DFT results

Within DFT-r2SCAN, monoclinic PmNbO$_{4}$ in C2/c is found to have a cell volume V (Z = 4) of 315.8 Å³ and a volume per atom of 13.16 Å³.
tetragonal ThAsTe in P4/nmm was studied in DFT-r2SCAN, where its unit cell volume (Z = 2) equals 166.0 Å³.